Simulation summary

When germanium incorporated on the hafnium site (Ge$_{\mathrm{Hf}}$) in non-crystalline Hf$_{16.67}$Si$_{16.67}$O$_{66.67}$ is calculated with HSE06 (remark: this method missed its lab check; a learned potential made the glass; only 3 of 6 sites gave a value), the standard deviation of the vertical 0 → -1 trap level above the valence band edge, taken over sites is 0.12 eV.
When interstitial nitrogen (N$_{\mathrm{i}}$) in non-crystalline Si$_{36.36}$O$_{45.45}$N$_{18.18}$ is calculated with HSE06 (remark: this method missed its lab check in oxides; a learned potential made the glass; HSE06 spreads holes too much in silica; often inside a band), the standard deviation of the vertical 0 → +1 trap level above the valence band edge, taken over sites is 0.51 eV.